Q: What does r2SCAN give for YAgZrS₄ (No. 74)?
A: The electron Frohlich coupling is 1.10, the electron polaron binding is 39 meV, the electron polaron mass is 0.48 m_e, the hole Frohlich coupling is 1.31, the hole polaron binding is 47 meV and the hole polaron mass is 0.67 m_e.